Simulation summary

- Ag2 Pd1 Ti3 in P4/mmm: LDA magnetic moment per atom 0.0 μB per atom
- CsCuBe2F8 in R-3: r²SCAN splitting between the top valence band and the next same-spin band 0.00 eV, splitting between the highest spin-up and highest spin-down valence states 0.05 eV
- cobalt dioxide in C2/m, at 600 kelvin: r2SCAN+U+rVV10 frequency at 50% cumulative lattice thermal conductivity for 100 nm grains 193 cm^-1, frequency at 90% cumulative lattice thermal conductivity for 100 nm grains 398 cm^-1
- Y4Ir3Ge in Pmm2: r²SCAN density of states at the Fermi energy 0.49 per eV per atom
- CsTa2(P3O10)(PO4)2 in P-1: r²SCAN electron m* (∥ a) 0.72 m0
- C4H14F2N2O10P2U2 in P-1: r2SCAN+rVV10 shear modulus 13.6 GPa, tensile modulus 34.1 GPa, lateral contraction ratio ν 0.26, D_calc 3.77 g/cc, bulk modulus under hydrostatic loading 18.9 GPa, A^U 2.7
- N3 Pu1 U2 in Immm: r²SCAN density of states at the Fermi energy including spin-orbit interaction 0.88 per eV per atom
- Ag(001) on top of N-terminated TaN(10−12) (tungsten carbide structure): r2SCAN+rVV10 reversible work per unit area to separate the interface into two free surfaces 1.25 J m-2, adhesion energy W_ad (capped at twice the metal's surface energy) 1.25 J m-2, angle of contact 92 degrees, interface distance d_int 1.87 Å
- YNiSb in F-43m: LDA direction-averaged hole mass m_h (harmonic mean) 0.266 m0
- (001) Ba2 Pt1 surface in Pnma: r2SCAN+rVV10 work function 2.4 eV
- Br2 I4 Sn3 in P-3m1, substitutional selenium impurity at the bromine site, doped with 12.5% selenium: r2SCAN+rVV10 (remark: doubtful: the moment doesn't fit the electron count, so bands are partly filled on this k-mesh) cell spin magnetic moment 0.564 μ_B, max. atomic spin moment m_s 0.141 μ_B
- ZrSeS on Mo0.25W0.75Te2: r2SCAN+rVV10 (remark: unreliable, as it has next to no gap) binding energy per unit area 15.58 meV/Å^2, vertical distance between the layers 3.582 Å, interface dipole potential step 0.195 eV
- La2 N2 S2 Zr1 in I4/mmm: r2SCAN+SOC hole-band spin splitting 0.00 meV, valence-band linear Rashba/Dresselhaus spin-splitting coefficient 0.00 eV Å, spin splitting of the conduction band 0.00 meV, conduction-band spin-splitting coefficient α 0.00 eV Å
- YPSe4 in P-1, at 1.5 GPa: r2SCAN+D3(BJ) lowest Γ-point phonon frequency excluding acoustic modes (imaginary reported as negative) 57.97 cm^-1
- O6 Rb1 Ta1 W1 in Imma: r²SCAN hull distance 10 meV atom⁻¹, atomization energy per atom 6.44 eV atom⁻¹, D_calc 6.53 g/cc, ΔE_f with SOC -2.687 eV atom⁻¹
- GaCr2Se4 in Fd-3m: r²SCAN CIE L* 62, CIELAB a* (+ red, − green) -5, b* 4, CIELAB chroma C* 7